Calculated properties

Compound; Space group; System; Functional; Remark; Result; measured
NbS2Cl2; C2/m, monoclinic; nanosheet, 2-layer; PBE+D3(BJ); -; cleavage energy Ecl 0.3 J/m^2; -
osmium dinitride (OsN2); Pnnm, orthorhombic; -; DFT (r2SCAN); -; "mass per unit volume 13.34 g/cc; ΔE vs. competing phases 460 meV per atom; cohesive energy 5.45 eV atom⁻¹; density of states at the Fermi level 0.20 per eV per atom"; -
Cs3Sb3O8; P-3m1, trigonal; -; hybrid DFT (HSE06); -; computed band gap Eg 2.0 eV; -
titanium niobium nitride (TiNb2N3); Cmcm, orthorhombic; (010) face, 15.3 Å thin film; DFT-PBEsol; -; vacuum work function 3.7 eV; -
Sr2CaBr6; Pnma; -; r2SCAN+rVV10; -; "mass per unit volume 3.92 g/cc; ΔE vs. competing phases 15 meV per atom; cohesive energy 4.02 eV atom⁻¹"; -
titanium monoselenide (TiSe); P-6m2, hexagonal; -; DFT-PBE; -; average vF 2.285 10⁵ m/s; -
vanadium zirconium titanium nitride (VZrTi2N2); Amm2, orthorhombic; -; PBEsol+SOC; -; density of states within about 0.2 eV of the Fermi energy 0.563 states/eV per atom; -
CdLi2SiO4; I-42m, tetragonal; -; DFT (r2SCAN); -; "mass per unit volume 4.23 g/cc; cohesive energy 4.91 eV atom⁻¹"; -
wurtzite gallium(III) nitride; P6_3mc, hexagonal; -1% equibiaxial strain in (0001); WC; -; computed smallest valence-to-conduction band gap at the same k-point 1.904 eV; unstrained GaN (wurtzite, P63mc): band gap = 3.4 eV (at Γ)
CuSi2P3; Cc, monoclinic; -; a calculation of effective masses (r2SCAN on HSE06+D3's structure, without spin-orbit coupling); -; "smallest principal effective mass of holes 0.28 mₑ; mh* along the heaviest direction 6.29 mₑ; separation ΔE between the top valence band and the next lower band at the hole band edge 0.91 eV; minimum CB to CB+1 separation ΔE_min around the CBM 0.72 eV; minimum energy spacing between the highest and second-highest valence bands near the band edge 0.23 eV; direction-averaged effective mass of electrons or holes, whichever is heavier (r2SCAN) 0.59 mₑ"; -
AlSrSiH; P3m1, trigonal; temperature: 600, doping: 20; a constant relaxation time in r2SCAN with spin-orbit coupling; -; "S (n-type, 10²⁰ cm⁻³, 600 K, constant τ) -224 μV K⁻¹; S (p-type, 10²⁰ cm⁻³, 600 K, constant τ) 185 μV K⁻¹"; -
vanadium molybdenum boride (VMo4B14); P-6m2, hexagonal; -; DFT-PBE; -; "mass per unit volume 6.09 g/cc; ΔE vs. competing phases 35 meV per atom; cohesive energy 6.58 eV atom⁻¹; density of states at the Fermi level 0.29 per eV per atom"; -
lithium orthoantimonate (Li3SbO4); C2/m, monoclinic; -; DFT (r2SCAN); -; "mass per unit volume 4.62 g/cc; ΔE vs. competing phases 11 meV per atom; cohesive energy 4.34 eV atom⁻¹"; -
intermetallic TiWMoAl; F-43m, cubic; -; DFT-PBEsol; -; K0 205 GPa; -
potassium palladium iridium fluoride (KPdIrF7); C2/c, monoclinic; -; a study of an altermagnet's splitting in HSE06 (with r2SCAN's k-mesh correction); from a coarse k-mesh; mean AM spin splitting at the HSE06 level 0.029 eV; -
intermetallic TiMo; Pm-3m, cubic; -; EAM (force field); -; "polycrystalline longitudinal elastic wave velocity vl 6.327 km s⁻¹; shear sound speed (polycrystalline) 3.425 km s⁻¹; Debye characteristic temperature from elastic data 448.1 K"; -